Calculated properties

- V4InAlC2 [P-6m2], (11-20) slab, 4.4 Å film: GGA-PBEsol calculated bandgap 0.00 eV
- TaVRh [Amm2]: r²SCAN (ρλ)_max (worst transport axis) 19.9 ×10⁻¹⁶ Ω m²
- Mn2NiCuSb2 [R3m]: r²SCAN 400–700 nm absorption cross section per volume of a sphere in water in the small-particle limit 10 μm²/μm³, 700–1350 nm absorption cross section per volume of a sphere in water in the small-particle limit 10 μm²/μm³
- TaSi2(0001) (P6_422)/La2O3(0001) (P-3m1) stack: r2SCAN+rVV10 (remark: this method failed a lab check: work of separation) work of interfacial separation 1.62 J/m²
- TiAuAl [P6_3/mmc], neutral gold vacancy, Au-rich: r²SCAN energy of formation with atoms fixed at their unrelaxed positions 2.80 eV, ΔM_tot 0.1 μB
- CaGa2 [P63/mmc], (10-10) surface, ending in Ca over Ga: r²SCAN WF 2.26 eV
- Zr2AuZn3 [Fmmm]: r²SCAN density of states at the Fermi level with spin-orbit coupling 0.53 per eV per atom
- Na2UF6 [P-3]: r²SCAN largest atomic spin magnetic moment 1.677 μB
- C8H14N4OS [P-1]: r2SCAN+rVV10 N 2p PDOS per atom integrated over occupied states 3.3, centre of gravity of the occupied N 2p states with respect to the top of the valence band -4.45 eV, S 3p PDOS per atom integrated over occupied states 3.8, centre of gravity of the occupied S 3p states with respect to the top of the valence band -2.68 eV
- Sr3LaNb3O12 [R3]: r²SCAN vibrational Helmholtz energy A_vib at 50 K 60 meV/atom, vibrational Helmholtz energy A_vib at 100 K 58 meV/atom, vibrational Helmholtz energy A_vib at 200 K 46 meV/atom, vibrational Helmholtz energy A_vib at 298 K 27 meV/atom, vibrational Helmholtz energy A_vib at 600 K -70 meV/atom, vibrational Helmholtz energy A_vib at 1000 K -255 meV/atom
- ZrSiSb [I4/mmm], (116) slab: r²SCAN WF 4.64 eV
- B-Nb2O5 [C2/c]: r²SCAN explicit (electron-phonon) part of the temperature derivative of the energy gap at 300 K -0.43 meV/K, fixed-lattice el-ph contribution to ΔE_g(ZPR) -486 meV, electron-phonon renormalization of the band gap at 300 K (fixed lattice) -554 meV